Simulation summary

When SnLa12Ge4S28 (No. 1) is calculated with DFT-r2SCAN, the number of 4s electrons per germanium atom in filled states is 1.2, the occupied Ge 4s band centre relative to the VBM is -9.86 eV, the number of 4p electrons per germanium atom in filled states is 2.2, the number of 3p electrons per sulfur atom in filled states is 4.7 and the occupied S 3p band centre relative to the VBM is -1.93 eV.
We ran r2SCAN+rVV10 on CH5Br3SZn (P1) and found that its number of 4p electrons per bromine atom in filled states is 5.6 and its occupied Br 4p band centre relative to the VBM is -1.41 eV.
When Cs2HF (No. 166) is calculated with r2SCAN+rVV10, the number of 5p electrons per cesium atom in filled states is 5.9, the occupied Cs 5p band centre relative to the VBM is -7.90 eV, the number of 1s electrons per hydrogen atom in filled states is 1.6, the occupied H 1s band centre relative to the VBM is -0.09 eV, the number of 2p electrons per fluorine atom in filled states is 5.8 and the occupied F 2p band centre relative to the VBM is -3.03 eV.
We ran r2SCAN+rVV10 on Cs4HClF2 (No. 10) and found that its number of 2p electrons per fluorine atom in filled states is 5.9 and its occupied F 2p band centre relative to the VBM is -3.13 eV.
We ran r2SCAN+U on CH3CeO7S (No. 78) and found that its number of 5d electrons per cerium atom in filled states is 1.0, its occupied Ce 5d band centre relative to the VBM is -5.96 eV, its number of 4f electrons per cerium atom in filled states is 1.1, its occupied Ce 4f band centre relative to the VBM is -0.18 eV, its number of 1s electrons per hydrogen atom in filled states is 0.5 and its occupied H 1s band centre relative to the VBM is -8.20 eV.
When In3AuPd2Sc3 (No. 189) is calculated with DFT-r2SCAN, the number of 3d electrons per scandium atom in filled states is 1.7, the barycentre of the filled part of the Sc 3d band referenced to the Fermi energy is -1.89 eV, the number of 4d electrons per palladium atom in filled states is 9.3, the barycentre of the filled part of the Pd 4d band referenced to the Fermi energy is -3.34 eV, the number of 5d electrons per gold atom in filled states is 9.5 and the barycentre of the filled part of the Au 5d band referenced to the Fermi energy is -5.34 eV.
We ran DFT-r2SCAN on MoRhPt (I4mm) and found that its number of 4d electrons per molybdenum atom in filled states is 5.1, its barycentre of the filled part of the Mo 4d band referenced to the Fermi energy is -3.05 eV, its number of 4d electrons per rhodium atom in filled states is 8.2, its barycentre of the filled part of the Rh 4d band referenced to the Fermi energy is -2.91 eV, its number of 5d electrons per platinum atom in filled states is 8.8 and its barycentre of the filled part of the Pt 5d band referenced to the Fermi energy is -3.97 eV.
When BiIrSe (P213) is calculated with DFT-r2SCAN, the number of 6s electrons per bismuth atom in filled states is 1.8, the occupied Bi 6s band centre relative to the VBM is -10.82 eV, the number of 6p electrons per bismuth atom in filled states is 3.0, the occupied Bi 6p band centre relative to the VBM is -3.14 eV, the number of 5d electrons per iridium atom in filled states is 8.0 and the occupied Ir 5d band centre relative to the VBM is -2.34 eV.
We ran DFT-r2SCAN on Zn2Cu2Ca (No. 139) and found that its number of 3d electrons per copper atom in filled states is 9.8, its barycentre of the filled part of the Cu 3d band referenced to the Fermi energy is -3.19 eV, its number of 3d electrons per zinc atom in filled states is 10 and its barycentre of the filled part of the Zn 3d band referenced to the Fermi energy is -7.45 eV.
When C18H32CdN6O8 (No. 5) is calculated with r2SCAN+rVV10, the number of 2p electrons per nitrogen atom in filled states is 3.9, the occupied N 2p band centre relative to the VBM is -4.89 eV, the number of 1s electrons per hydrogen atom in filled states is 0.7, the occupied H 1s band centre relative to the VBM is -5.27 eV, the number of 4d electrons per cadmium atom in filled states is 10 and the occupied Cd 4d band centre relative to the VBM is -5.72 eV.
When ZnPd6La2 (No. 164) is calculated with DFT-r2SCAN, the number of 5d electrons per lanthanum atom in filled states is 2.1, the barycentre of the filled part of the La 5d band referenced to the Fermi energy is -2.80 eV, the number of 4f electrons per lanthanum atom in filled states is 0.2, the barycentre of the filled part of the La 4f band referenced to the Fermi energy is -2.36 eV, the number of 4d electrons per palladium atom in filled states is 9.3 and the barycentre of the filled part of the Pd 4d band referenced to the Fermi energy is -2.85 eV.
When Ga4V5 (No. 193) is calculated with DFT-r2SCAN, the number of 3d electrons per vanadium atom in filled states is 3.9, the barycentre of the filled part of the V 3d band referenced to the Fermi energy is -1.55 eV, the number of 4s electrons per gallium atom in filled states is 1.2, the barycentre of the filled part of the Ga 4s band referenced to the Fermi energy is -6.87 eV, the number of 4p electrons per gallium atom in filled states is 2.4 and the barycentre of the filled part of the Ga 4p band referenced to the Fermi energy is -3.08 eV.